With DFT-r2SCAN, we obtain for Ti2TeS2 (P21/m) a solar absorptance αs (opaque) of 55 %, a daylight transmittance of a 10 nm film of 41 %, a spectral extent of optical hyperbolicity of 0.00 eV and an average interband ε₂ between 800 and 2500 nm of 29.
With r²SCAN+rVV10, we obtain for Bi3Te2Se (P-3m1) a solar absorptance αs (opaque) of 43 %, a daylight transmittance of a 10 nm film of 8 %, a spectral extent of optical hyperbolicity of 0.00 eV and an average interband ε₂ between 800 and 2500 nm of 14.
With DFT-r2SCAN, we obtain for MgPdTe (F-43m) a solar absorptance αs (opaque) of 66 %, a daylight transmittance of a 10 nm film of 45 % and an average interband ε₂ between 800 and 2500 nm of 6.7.
With DFT-r2SCAN, we obtain for antiperovskite Tb3AlC a solar absorptance αs (opaque) of 53 %, a daylight transmittance of a 10 nm film of 24 % and an average interband ε₂ between 800 and 2500 nm of 19.